DFT results

BiCs₅O₅ in P1, #1 was studied in r²SCAN, where its unit cell volume (11 atoms) equals 284.7 Å³. WN in P63/mmc was studied in PET-OMat-S (machine-learned potential), where its unit cell volume equals 40.81 Å³, its number of formula units Z equals 2 and its volume per atom equals 10.20 Å³. NiAsO₃ in P1, #1 was studied in r²SCAN, where its unit-cell volume equals 118.5 Å³ and its number of atoms in the cell equals 10. Within r²SCAN, ZrTi2MoGe2 in P4mm is found to have a cell volume V of 99.84 Å³ and a number of atoms in the cell of 6. Cs2HgCl4 in Pnma was studied in vdW-DF2, where its conventional cell volume (Z = 4) equals 1067 Å³. NbCu₃BaO₅ in P-1, #2 was studied in HSE06, where its cell volume V equals 858.6 Å³ and its number of atoms in the cell equals 60. Within r²SCAN, SnNiSc in Pnma, #62 is found to have a conventional cell volume of 215.9 Å³, a number of formula units Z of 4 and a volume per atom of 17.99 Å³. Ir₃Ru₄ in R-3m, #166 was studied in r²SCAN, where its unit cell volume (hexagonal axes, 21 atoms) equals 290.2 Å³. ZrGe₂SiO₈ in P1, #1 was studied in GGA-PBEsol, where its unit-cell volume equals 407.4 Å³, its number of formula units Z equals 2 and its volume per atom equals 16.98 Å³. AuNb₃Ta in Cm, #8 was studied in r²SCAN, where its conventional cell volume equals 179.0 Å³, its number of atoms in the cell equals 10 and its volume per atom equals 17.90 Å³. Within r²SCAN+U, FrCrF4 in P-62m is found to have a volume of the unit cell of 323.1 Å³ and a number of atoms in the cell of 18. Within r²SCAN, ScCsP₂O₇ in R3m, #160 is found to have a unit cell volume (hexagonal axes) of 506.6 Å³, a number of formula units Z of 3 and a volume per atom of 15.35 Å³. Within GGA-PBEsol, CoB in Cmcm, #63 is found to have a unit cell volume (Z = 4) of 60.66 Å³ and a volume per atom of 7.583 Å³. Within PET-OMAD-S (machine-learned potential), CdMg₂Te₃ in Cmc2₁, #36 is found to have a unit cell volume (24 atoms) of 807.3 Å³ and a volume per atom of 33.64 Å³. Within r²SCAN, Mn3Pd2 in P4/mmm (remark: not the ground state; doubtful: it relaxed to a cell whose proportions differ from the given one's by over 8%) is found to have a conventional cell volume (Z = 2) of 151.7 Å³. Within r²SCAN+U, WNaF₅ in C2/c, #15 is found to have a volume of the conventional unit cell (28 atoms) of 431.5 Å³ and a volume per atom of 15.41 Å³. Ir₂CeB₂ in I4/mmm, #139 was studied in LDA, where its volume of the conventional unit cell equals 139.2 Å³ and its number of atoms in the cell equals 10. Within WC, SnPtCd in F-43m, #216 is found to have a cell volume of 260.3 Å³, a number of atoms in the cell of 12 and a volume per atom of 21.69 Å³. Mg₂BiSbAs₂Br₄ in R3m, #160 was studied in HSE06+D3, where its volume of the unit cell (hexagonal axes) equals 820.8 Å³ and its number of atoms in the cell equals 30. Within EAM (force field), AuCu in Pmma, #51 is found to have a cell volume (4 atoms) of 57.65 Å³ and a volume per atom of 14.41 Å³. Within rev-vdW-DF2, WHfS2Se2 in P3m1 is found to have a unit cell volume of 127.7 Å³ and a number of formula units Z of 1. Sn₃RuLa in I4mm, #107 was studied in vdW-DF-cx, where its unit cell volume (10 atoms) equals 251.0 Å³. Y4TiF16 in P21 was studied in r²SCAN+rVV10, where its unit cell volume (84 atoms) equals 1088 Å³. Within r²SCAN, Fe₃Ge in Pm-3m, #221 is found to have a unit cell volume (4 atoms) of 49.16 Å³ and a volume per atom of 12.29 Å³. chalcopyrite MgSiAs₂ in I-42d, #122 was studied in r²SCAN, where its conventional cell volume (Z = 4) equals 373.4 Å³. GeSi₂N₄ in P2₁/m, #11 was studied in PET-OMAD-S (machine-learned potential), where its volume of the unit cell equals 155.2 Å³, its number of formula units Z equals 2 and its volume per atom equals 11.09 Å³. TmFe2In in Fm-3m was studied in GGA-PBEsol, where its unit-cell volume (Z = 4) equals 260.0 Å³. Na₃Rb₂CsSb₂ in R-3m, #166 was studied in HSE06, where its unit-cell volume (hexagonal axes) equals 1051 Å³ and its number of formula units Z equals 3. NpCuLi₂Se₄ in P2/m, #10 was studied in r²SCAN, where its volume of the unit cell (Z = 1) equals 168.9 Å³. Pb₂OS in P-4m2, #115 was studied in LDA, where its unit cell volume equals 86.03 Å³ and its number of atoms in the cell equals 4. Within r²SCAN+U, spinel Fe₂MnO₄ in Fd-3m, #227 is found to have a unit cell volume (56 atoms) of 621.0 Å³. Within GGA-PBEsol, AlAg₃Pd₄ in I4/mmm, #139 is found to have a unit cell volume of 242.6 Å³ and a number of atoms in the cell of 16.